Simulation summary

[DFT (r2SCAN)] SnGe (P63mc), +0.5% uniaxial strain along [0001]: mean transverse strain = -0.081 %
[hybrid DFT (HSE06)] Mg2Zn2SeTe3 (R3m, rhombohedral), +1% uniaxial strain along [11-20]: mean transverse strain = -0.299 %
[DFT (r2SCAN)] PdCs2H4 (P42/mnm, tetragonal), +2.4% uniaxial strain along [001]: mean transverse strain = -0.649 %
[DFT (r2SCAN)] SnGaPt2Mg4 (P-6m2, hexagonal), +0.5% uniaxial strain along [1-100]: mean transverse strain = -0.168 %